Simulation summary

Tl4USe4 in No. 12; r2SCAN+rVV10; valence band edge splitting ΔE_v between spin channels: 0.62 eV; onset of opposite-spin states above the bottom of the conduction band: 0.44 eV
Mn3Sn2V(PO4)6 in R3; r2SCAN+U; valence band edge splitting ΔE_v between spin channels: 0.77 eV; onset of opposite-spin states above the bottom of the conduction band: 0.85 eV